DFT results

According to PBEsol, NiCu2 [Fm-3m] has a cell volume (Z = 4) of 156.9 Å³.
At the r2SCAN level, Ti2WIn [P4/mmm] shows a cell volume of 69.59 Å³ and a number of atoms in the cell of 4.